Calculated properties

Cd$_{13}$K [Fm$\bar{3}$c]
functional: DFT-r2SCAN
remark: metallic, and in good metals electrons carry most of the heat
bulk over shear modulus: 1.64
longitudinal sound speed: 3.46 km/s
transverse sound speed: 2.01 km/s
mean sound speed: 2.23 km/s
Debye temperature: 231 K
minimum lattice thermal conductivity: 0.50 W/(m K)

Al8PAs5Sb2 [Cm], neutral Al vacancy (site 4 of 8), 32-atom cell
functional: r²SCAN+D3(BJ)-ATM
computed widest gap near the Fermi level: 0.718 eV
computed gap between filled and empty levels: 0.000 eV

GaN covered by a-Ge$_{0.9}$Zr$_{0.1}$O$_2$
functional: r²SCAN with hybrid band edges
remark: a learned potential made the glass
hole barrier: 1.99 eV

I41/amd HfSiO4(101) on P21/m HfSe3(001)
functional: r²SCAN+rVV10
work of separation: 0.485 J/m²
shortest distance across: 2.99 Å
interface dipole: 0.576 eV

AgAl$_2$Co$_2$ [R3m], Pb substitutional on Al ($\mathrm{Pb_{Al}}$) (next to 3 Ag, 6 Al and 3 Co), 1 of 14 replaced
functional: DFT-r2SCAN
density of states within about 0.4 eV of the Fermi level: 0.558 states/eV per atom
spin polarisation near the Fermi level: -41.95 %
net spin moment of the cell: 18.21 μB
largest spin moment on one atom: 2.019 μB

Ag$_2$Cl$_6$Te [P$\bar{3}$1m]
functional: r²SCAN+rVV10
density: 4.16 g/cm³
energy above competing phases: 21 meV/atom
cohesive energy: 2.58 eV/atom

Ge$_2$SSe [P2$_1$/m]
functional: r²SCAN+rVV10
volume: 22 Å³/atom

NbRu$_3$Ta$_2$ [P4/mmm]
functional: DFT-r2SCAN
permittivity at 633 nm (ε1): 7.6
permittivity at 633 nm (ε2): 26

Bi$_3$CuS$_5$ [C2/m]
functional: r²SCAN shifted to the HSE06 gap
refractive index at long wavelengths: 3.66
electronic permittivity: 13.4
refractive index at 589 nm: 4.50
birefringence at long wavelengths: 0.231
birefringence at 589 nm: 0.687
onset of direct absorption at 1 per μm: 0.83 eV

Co$_2$CuF$_6$ [P4$_2$/mnm]
functional: r²SCAN+U
percent change of axes for 1 percent of volume (a): 0.39
percent change of axes for 1 percent of volume (c): 0.22

GaAlO3 [R32]
functional: DFT-r2SCAN
volume: 9 Å³/atom

GeNiZn [P4/nmm]
functional: DFT-r2SCAN
states at the Fermi level per eV per atom of its element (Ni 3d): 0.71
states at the Fermi level per eV per atom of its element (Zn 3d): 0.015
states at the Fermi level per eV per atom of its element (Ge 4s): 0.043
states at the Fermi level per eV per atom of its element (Ge 4p): 0.53

AgGaMgSe$_3$ [Cm]
functional: r²SCAN+rVV10
volume: 25 Å³/atom

Cl$_{11}$CoLa$_6$ [P4$_2$/n]
functional: r²SCAN+rVV10
energy above hull: 17 meV/atom
cohesive energy: 4.89 eV/atom
density: 4.61 g/cm³

Co$_3$Lu$_2$Si$_5$ [C2/c]
functional: DFT-r2SCAN
net moment: 0.1 μB/atom

Ti2MnIr2NiAl2 [P-4m2]
functional: DFT-r2SCAN
density of states within about 0.2 eV of the Fermi level: 0.371 states/eV per atom
shear modulus (Hill average): 102.8 GPa
Young's modulus (Hill average): 266.8 GPa
elastic constant C11: 375.1 GPa
elastic constant C12: 111.1 GPa
elastic constant C13: 175.2 GPa

magnesite (CMgO$_3$) [R$\bar{3}$c]
functional: DFT-r2SCAN
shear modulus: 72 GPa
Young's modulus: 179 GPa
measured: shear modulus = 68 GPa (magnesite), Young's modulus = 169.7 GPa (magnesite)

FrNb$_3$O$_{10}$Sr$_2$ [P4/mmm]
functional: DFT-HSE06
computed band gap: 2.9 eV

GeLa$_2$MoO$_8$ [I$\bar{4}$]
functional: DFT-PBEsol
lowest optical phonon at the zone centre (negative if imaginary): 65.92 cm⁻¹

Rb2Th2Se5 [Cmce]
functional: r²SCAN+rVV10
energy above hull: 4 meV/atom
cohesive energy: 5.00 eV/atom
density: 6.21 g/cm³
formation energy with spin-orbit coupling: -1.898 eV/atom

PtTa$_2$Ti [Ama2]
functional: DFT-r2SCAN
shear modulus: 117 GPa
Young's modulus: 299 GPa
Poisson ratio: 0.27
density: 15 g/cm³
hydrostatic bulk modulus: 221 GPa
universal anisotropy index: 0.37

full-Heusler AlFe$_2$Nb
functional: DFT-r2SCAN
elastic constant (C11): 424 GPa
elastic constant (C12): 129 GPa
elastic constant (C44): 149 GPa

Ca2MgMnSe4 [P2/m]
functional: DFT-r2SCAN
quadrupole coupling size (Mn): 3.45 MHz
highest NQR line (Mn): 1.03 MHz

NZnZr$_2$ [Cmcm]
functional: DFT-r2SCAN
density of states within about 0.4 eV of the Fermi level: 0.420 states/eV per atom

Cr3Ir [Pm-3n]
functional: vdW-DF2
spin moment of Cr: 1.26 μB

La$_2$Sb [I4/mmm]
functional: r²SCAN+rVV10
electrons per atom (filled shells, La 5d): 2.3
band centre from the Fermi level (filled shells, La 5d): -1.61 eV
electrons per atom (filled shells, La 4f): 0.1
band centre from the Fermi level (filled shells, La 4f): -1.36 eV
electrons per atom (filled shells, Sb 5s): 1.5
band centre from the Fermi level (filled shells, Sb 5s): -9.31 eV

6H-SiC(0001) covered by VIr
functional: DFT-r2SCAN
interface energy: 1.07 J/m²

SeZn [P3m1]
functional: RS-DDH
computed band gap: 2.4 eV
measured: SeZn (F-43m): band gap = 2.7 eV (p-type)

Cs$_3$PSe$_4$ [Pnma]
functional: r²SCAN+rVV10
elastic constant (C44): 5.1 GPa
elastic constant (C55): 6.6 GPa
elastic constant (C66): 5.3 GPa

AgCu$_3$In$_4$Te$_8$ [P1]
functional: HSE06 + SOC
undoped conductivity over relaxation time (600 K): 0.0019 ×10¹⁸ per Ω m s
undoped conductivity over relaxation time (900 K): 0.038 ×10¹⁸ per Ω m s

AgCuInGaS4 [I-4]
functional: DFT-HSE06
computed least direct gap: 1.60 eV

GeNi$_2$Si [P2$_1$/m]
functional: DFT-PBEsol
net moment: 0.0 μB/atom